{"formula": "Ga2InAg3Se6", "sg": "I-4, No. 82", "case": "chlorine-for-selenium substitution (Cl_{Se})", "xc": "a hydrogen-like model (on r2SCAN+rVV10's band mass)", "remark": "a hydrogen-like estimate", "defect's donor level by DD-RSH-CAM, below the conduction-band bottom [eV]": 0.01, "defect's deepest level by DD-RSH-CAM, from the nearer band edge [eV]": 0.01}